Simulation summary

Q: What does DFT-HSE06 give for TiO2 (space group Imma)?
A: The volume of the unit cell (Z = 8) is 442.6 Å³ and the volume per atom is 18.44 Å³.

Task: estimate the DFT-r2SCAN result for Na3As-type rubidium antimonide.
Answer: volume of the unit cell 395.5 Å³ and number of atoms in the cell 8

Task: estimate the r2SCAN+rVV10 result for Cs₄NaBi₂ (space group R3̄m).
Answer: volume of the unit cell (hexagonal axes, Z = 6) 2082 Å³

Q: What does DFT (LDA) give for YHF (space group F-43m)?
A: The volume of the unit cell is 148.0 Å³, the number of atoms in the cell is 12 and the volume per atom is 12.33 Å³.